Computed values

iron titanium oxide (Fe<sub>2</sub>TiO<sub>5</sub>) in Cmc2<sub>1</sub>, #36; r2SCAN+U; maximum sphere-projected spin moment 3.89 Bohr magnetons; ΔE (lowest non-altermagnetic order minus lowest altermagnetic order) -81 meV per magnetic atom